Simulation summary

1. Fe$_{7}$Ni (Pmmm), (001) biaxial strain, ε$_{∥}$ = -2.25%, ε$_{⊥}$ = 0: r2SCAN average distance from each atom to its closest neighbor 2.419 Å, shortest Ni nearest-neighbour distance 2.419 Å, maximum distance from Ni to its first-shell neighbors 2.453 Å
2. As$_{4}$CaMg$_{5}$ (P$\bar{3}$m1), (0001) slab, terminated by half a layer of Mg, with As beneath: r2SCAN half the trace of the surface stress tensor (tensile positive) -1.6 N/m
3. NaO$_{2}$Pr (I4$_{1}$/amd), O$_\text{i}$ center, under the most favorable growth conditions for the defect: r2SCAN with HSE06 band edges E$_{form}$ (E$_{F}$ at midgap) 1.32 eV
4. Cu$_{2}$Se$_{2}$TeTi (Imm2), with the lattice vectors of Cu$_{2}$SnSe$_{2}$Te: LDA calculated minimum direct band gap 0.464 eV
5. Al(NH3)2F3 (C2/m): HSE06 calculated bandgap energy 8.16 eV
6. Al$_{12}$Nb (Im$\bar{3}$): r2SCAN unscreened plasma frequency 3.58 eV, root-mean-square Fermi velocity 3.93 ×10⁵ m/s, figure of merit ρ$_{0λ}$ 16.9 ×10⁻¹⁶ Ω m²
7. BeCd$_{3}$Te$_{4}$ (I$\bar{4}$2m), N$_\text{Te}$ center, under the most favorable growth conditions for the defect: r2SCAN+rVV10 with HSE06 band edges formation energy (charge +1, Fermi level at VBM) 4.58 eV, formation energy (charge 0, Fermi level at VBM) 4.50 eV, formation energy (charge -1, Fermi level at VBM) 4.56 eV
8. ClGd$_{3}$O$_{4}$ (Cmcm): r2SCAN m$_{e}$* along a 0.56 m₀, electron effective mass along the c axis 0.79 m₀, b-axis electron effective mass 0.94 m₀
9. Ba2PtAg (Amm2): r2SCAN average Bader charge of Ba 1.18 e, average Bader charge of Pt -1.48 e, average Bader charge of Ag -0.87 e
10. CoMg$_{14}$MnO$_{16}$ (P4/mmm), at 300 kelvin: r2SCAN+U κ$_{ph}$ 27 W/(m K), isotopically pure lattice thermal conductivity 28 W/(m K), lattice thermal conductivity at a crystallite size of 100 nm 12 W/(m K), lattice contribution to the thermal diffusivity 8.1 mm²/s, isochoric heat capacity Cv 3.30 MJ/(m³ K), heat-capacity-weighted anharmonic linewidth-to-frequency ratio in percent 0.90
11. AgCuHgSiSe4 (I-4), (101) surface, ending in half a plane of Hg over Se: r2SCAN mean surface excess energy per unit area 0.30 J/m², directionally averaged mean tensile surface stress f -0.1 N/m
12. Sc2MgAg6 (C2/m): r2SCAN number of electrons in occupied 3d states per Sc atom 1.9, normalized first moment of the occupied Sc 3d projected density of states about E$_{F}$ -1.88 eV, number of electrons in occupied 4d states per Ag atom 9.8, normalized first moment of the occupied Ag 4d projected density of states about E$_{F}$ -5.19 eV
13. yttrium(III) sulfide (Pnma), Cl$_\text{S}$ center, on the 4c site with fractional coordinates (0.27, 0.25, 0.19): HSE06 (+/0) CTL above the VBM 1.43 eV, (+/0) CTL below the CBM 0.02 eV
14. CCaCo$_{3}$ (Pm$\bar{3}$m), double counting: fixed, bands: pbesol, kelvin: 600: PBEsol+DMFT at 600 K with a fixed double counting percentage of magnetic-ion-derived states at the poorer edge of the DMFT gap E$_{g}$, reported as 0 if E$_{g}$ is zero or set by a wide band 0.00 %
15. Co$_{3}$RhZr$_{4}$ (Pm): r2SCAN elastic constant C$_{11}$ 198 GPa, elastic constant C$_{12}$ 130 GPa, elastic constant C$_{13}$ 120 GPa, elastic constant C$_{22}$ 186 GPa, elastic constant C$_{23}$ 93.1 GPa, elastic constant C$_{33}$ 152 GPa
16. Sr3Ca2Ag4 (C2/m): r2SCAN number of electrons in occupied 4d states per Ag atom 9.9, normalized first moment of the occupied Ag 4d projected density of states about E$_{F}$ -5.04 eV
17. HgLi$_{4}$Mg$_{2}$Tl (P$\bar{4}$m2): r2SCAN Hg 5d projected DOS at the Fermi level (states/eV per Hg atom) 0.007, Tl 6s projected DOS at the Fermi level (states/eV per Tl atom) 0.040, Tl 6p projected DOS at the Fermi level (states/eV per Tl atom) 0.84
18. FO$_{2}$SbSr (P2$_{1}$/m), at 300 kelvin: r2SCAN 50% thermal conductivity accumulation frequency 47 cm-1, 90% thermal conductivity accumulation frequency 296 cm-1
19. chalcopyrite cadmium tin phosphide, Sn$_\text{Cd}$ center, under the most favorable growth conditions for the defect: r2SCAN+rVV10 with HSE06 band edges (remark: further charges may be stable) E$_{form}$ (E$_{F}$ at midgap) 0.48 eV
20. Ge$_{2}$Ir (P6/mmm): PBEsol (remark: without LO-TO splitting) highest phonon wavenumber at q = 0 (without LO–TO splitting) 189 cm-1
21. Li$_{2}$NaSe$_{4}$U (I4/mmm): r2SCAN energy above the convex hull 37 meV/atom, cohesion energy 3.88 eV atom⁻¹, density 5.39 g/cc, formation energy with SOC -1.410 eV atom⁻¹
22. CsS$_{2}$Tb (R$\bar{3}$m), at 300 kelvin: r2SCAN+rVV10 frequency at 50% cumulative lattice thermal conductivity for 100 nm grains 59 cm-1, frequency at 90% cumulative lattice thermal conductivity for 100 nm grains 116 cm-1
23. FeNa$_{2}$O$_{4}$Rh (P2/m): r2SCAN with spin–orbit coupling magneto-crystalline anisotropy energy density K$_{MCA}$ 0.33 MJ/m³, anisotropy energy E$_{ani}$ 0.18 meV per magnetic atom
24. BaLa$_{3}$, (11$\bar{2}$0) thin film, thickness ~11 Å, Ca replacing the outermost Ba atoms: PBEsol mean density of states in a window of roughly ±0.2 eV centred on E$_{F}$ 1.702 states/eV per atom
25. IrLiRuSi (F$\bar{4}$3m): r2SCAN density of states at the Fermi energy including spin-orbit interaction 0.68 per eV per atom, cohesive energy per atom with spin-orbit coupling (SOC) 5.22 eV atom⁻¹
26. BS$_{4}$Y$_{5}$ (C2/m): r2SCAN density 4.61 g/cc, energy relative to competing phases 14 meV/atom, cohesion energy 5.83 eV atom⁻¹, Fermi-level density of states 0.27 per eV per atom
27. RhSnS (P21/c): HSE06 calculated bandgap energy 0.55 eV
28. Na3AcO3 (Pm-3m): r2SCAN energy separation between the two highest valence bands 0.00 eV
29. Mn$_{3}$Nb$_{3}$Si$_{2}$Zn (P$\bar{6}$2c), (10$\bar{1}$1) slab: r2SCAN surface energy per unit area 2.30 J/m²
30. Al$_{4}$PdSr (Pmma): r2SCAN density 4.16 g/cc, energy relative to competing phases 45 meV/atom, cohesion energy 3.86 eV atom⁻¹, Fermi-level density of states 0.28 per eV per atom
31. AgAuY$_{3}$ (Cmcm): r2SCAN Y 4d projected DOS at the Fermi level (states/eV per Y atom) 0.65, Ag 4d projected DOS at the Fermi level (states/eV per Ag atom) 0.052, Au 5d projected DOS at the Fermi level (states/eV per Au atom) 0.064
32. half-Heusler MgAuSn (F-43m): r2SCAN plasma frequency 6.8 eV, rms Fermi velocity √⟨v_F²⟩ 1.09 ×10⁶ m/s, spin-summed density of states at the Fermi energy 0.33 per eV per atom, electron-phonon coupling parameter λ$_{ep}$ 0.31, λ$_{tr}$ 0.29, λ$_{tr}$-weighted median phonon energy 15 meV